First-principles data

| crystal | space group | theory | result |
|---|---|---|---|
| AgCd2GaS4 | Pm | DFT-r2SCAN | conventional cell volume 190.2 Å³; number of atoms in the cell 8 |
| wurtzite InAs | P63mc | DFT-PBE | volume of the conventional unit cell 118.5 Å³; number of formula units Z 2 |